Q: What does PBEsol give for RbW2O6 (Fm-3m)?
A: The volume of the unit cell is 469.9 Å³, the number of formula units Z is 4 and the volume per atom is 13.05 Å³.

Task: estimate the r²SCAN+U result for MnGaTaO6 (P42nm).
Answer: unit cell volume 185.6 Å³ and number of formula units Z 2